Simulation summary

Within DFT-r2SCAN, monoclinic Zr4Ru3PtGe4 (#6) is found to have a unit cell volume (Z = 1) of 202.2 Å³ and a volume per atom of 16.85 Å³.
trigonal rubidium hexafluorogermanate was studied in RPBE, where its unit cell volume (9 atoms) equals 166.8 Å³.
monoclinic RbAsP2O7 (#5) was studied in DFT-r2SCAN, where its unit-cell volume equals 346.7 Å³, its number of atoms in the cell equals 22 and its volume per atom equals 15.76 Å³.
Within DFT-PBEsol, hexagonal TiRuP (#189) is found to have a volume of the unit cell of 120.9 Å³ and a number of atoms in the cell of 9.